- Tl2ScIO8 (Cmmm): r2SCAN n-type DOS effective mass 0.29 m_e, CB effective density of states at 300 K 3.8e+18 cm⁻³, gap to the next-higher conduction band 3.13 eV, mh* 1.0 m_e, hole density-of-states effective mass 3.8 m_e, valence-band effective DOS at 300 K 1.9e+20 cm⁻³
- NiRe2O8·4H2O (P-1): r2SCAN+U+rVV10 elastic stiffness constant C24 4.5 GPa, elastic stiffness constant C25 -0.9 GPa, elastic stiffness constant C26 -10.5 GPa, elastic stiffness constant C34 -5.6 GPa, elastic stiffness constant C35 2.7 GPa, elastic stiffness constant C36 -10.3 GPa
- ordered Ga0.2Al0.8Sb (Imm2): HSE06 calculated Eg 1.61 eV [lab value: Ga0.2Al0.8Sb (alloy, F-43m): band gap = 1.49 eV (300 K, cast ingot, p-type 8.6e17 to 2.8e18 cm-3, optical)]
- rhombohedral RbNdO2 (0001) contacted by cubic V3Sn (111): r2SCAN+rVV10 with HSE06 band edges (remark: this method failed a lab check: a barrier's change between two metals on one substrate; 4f levels left out) Schottky barrier Φn 4.05 eV, Schottky barrier Φp 0.739 eV
- Nb3VO6 (P6322): PBEsol+DMFT largest paramagnetic-state d-shell local moment at long times 2.225 Bohr magnetons, instantaneous d-shell moment (maximum over sites) 2.455 Bohr magnetons, m*/m_band 1.141
- Sr2YGaCr2O7 (Ima2): r2SCAN + spin-orbit coupling orbital contribution to the Cr magnetic moment with spins oriented along the a axis -0.025 Bohr magnetons
- Y3Ni6In2 (Im-3m): PBEsol+DMFT at 600 K with a fixed double counting magnetic-ion PDOS normalized to the total DOS at the poorer DMFT gap edge (0 when the gap is absent or determined by a wide band) 0.00 %
- ordered Hg0.2Mg0.8Se0.4Te0.6 (R3m), +1.6% uniaxial strain along [11-20], other dimensions held: LAK calculated direct gap Eg,dir 1.211 eV
- MgAg3Zn2 (Cmmm): r2SCAN mean ε2 over 800–2500 nm (interband only, no Drude term) 30
- Ta3Ru8Al3Sn2 (R-3m): r2SCAN+rVV10 bulk modulus B0 250 GPa
- RbLaW2O8 (C2/m): r2SCAN shifted to the HSE06 gap photon energy hν at the 1 per micron onset of direct absorption 5.28 eV, calculated absorption onset relative to the band gap 0.07 eV, photon energy hν at the 10 per micron onset of direct absorption 5.45 eV, absorption coefficient at 589 nm from direct transitions 0.00 per μm, ideal PCE at 0.5 μm absorber thickness (direct transitions only) 0.0 %
- In2AlAsSe3 (Cm): r2SCAN+rVV10 shifted to the HSE06 gap long-wavelength refractive index 2.69, electronic dielectric constant 7.23, refractive index at 589 nm 3.01, optical anisotropy Δn in the long-wavelength limit 0.119, optical anisotropy Δn (589 nm) 0.277, photon energy hν at the 1 per micron onset of direct absorption 1.88 eV
- hexagonal Pd2Ge (P-62m): optB88-vdW formation energy from the elements -0.49 eV per atom
- phi-Mn3Al10: r2SCAN calculated Eg 0.00 eV
- Al4P3Sb (Amm2): PBEsol lowest q = 0 optical phonon frequency ν_opt (minus sign if imaginary) 55.16 cm^-1
- MoMn2Ni9 (P4/mmm): r2SCAN DOS(EF) 0.53 per eV per atom
- La4AgAu3 (Pm): r2SCAN average Bader volume per La atom 24.6 Å^3, average Bader volume per Ag atom 28.9 Å^3, average Bader volume per Au atom 31.8 Å^3
- HgBeS2 (I-42d): r2SCAN elastic shear modulus 34.9 GPa, Young modulus 91.0 GPa, Poisson ratio (ν) 0.30, density 5.92 g cm⁻³, modulus of hydrostatic compression 76.0 GPa, universal anisotropy index (5G_V/GR + KV/KR − 6) 0.66
- Ta2Pd5Pt5 (C2/m): r2SCAN calculated band gap in the presence of spin-orbit coupling 0.00 eV
- largely disordered CdW electrode on a-HfSiO4, interfacial oxygen 4.5 nm⁻²: r2SCAN (remark: a learned potential made the glass) work function Φ of the detached electrode 4.450 eV
- CaPb2SnSe4 (P4/mmm): HSE06 with spin-orbit coupling energy gap Eg from HSE06 with spin-orbit interaction 0.00 eV, signed inversion gap at the HSE06 level (positive if normal, negative if inverted) -0.59 eV, HSE06 topological band gap 0.00 eV
- Ca2Pt2Ga3Sn (Cm): r2SCAN Sn-site Vzz 10.5 ×10²¹ V/m², EFG asymmetry (Sn) 0.00
- NiAu2GeO4 (P2/m): r2SCAN+U F_vib including zero-point energy at 50 K 61 meV/atom, F_vib including zero-point energy at 100 K 59 meV/atom, F_vib including zero-point energy at 200 K 48 meV/atom, F_vib including zero-point energy at 298 K 29 meV/atom, F_vib including zero-point energy at 600 K -67 meV/atom, F_vib including zero-point energy at 1000 K -249 meV/atom
- MoO3 (Pc), temperature: 300: r2SCAN lattice thermal conductivity along the most conductive direction at 300 K (BTE, r2SCAN) 5.02 W/(m·K), κL (avg., isotopically pure, 300 K, r2SCAN-BTE) 4.50 W/(m·K), 4ph scattering rate Γ_4ph normalised by the total rate for heat-carrying modes at 300 K (BTE with r2SCAN force constants) 7.9 %, Λ50 at 300 K (phonon BTE, r2SCAN) 12.0 nm, phononic thermal conductivity κph parallel to the crystallographic a axis at 300 K from the BTE at the r2SCAN level 4.86 W/(m·K), r2SCAN lattice thermal conductivity κL in the b direction at 300 K from the phonon Boltzmann equation 5.02 W/(m·K)
- ordered Zr0.5Ti0.5Nb2 (P2/m): r2SCAN (remark: metallic, and in good metals electrons carry most of the heat) B/G 4.01, longitudinal acoustic velocity 4.92 km/s, transverse sound velocity 2.13 km/s, average sound velocity 2.40 km/s, Debye temperature (ΘD) 270 K, minimum lattice contribution to the thermal conductivity 0.72 W/(m·K)
- BaAcO2Br (I4mm): r2SCAN+rVV10 formation energy from the elements -3.17 eV per atom
- Ti4VFe3 (P4/mmm): r2SCAN avg. Bader charge (Ti) 1.18 e, avg. Bader charge (V) -0.53 e, avg. Bader charge (Fe) -1.40 e
- Ni7Fe10O24 (P-1): r2SCAN maximum atomic magnetic moment μ_max 3.75 Bohr magnetons, magnetization 0.00 T, Fermi-level spin polarization magnitude 98 %, energy advantage of parallel spin alignment over the best alternative arrangement -256 meV per magnetic atom
- Ba4O3F2 (C2/m): r2SCAN frequency ω of the strongest infrared-active mode 155 cm^-1, maximum IR mode intensity 837 km/mol, total infrared absorption intensity 4463 km/mol, ωLO,max 411 cm^-1
- MgHg2Se3 (Imm2), lithium on the mercury site, in the growth that favours it most: r2SCAN+rVV10 with HSE06 band edges formation energy ΔEf with the Fermi level at the center of the bandgap 0.40 eV
- Cs2PbGeBr6 (Fm-3m): r2SCAN+rVV10 V/N 36.7 Å³/atom
- TlBiCdTe3 (P21/m): r2SCAN+rVV10 V/N 34.5 Å³/atom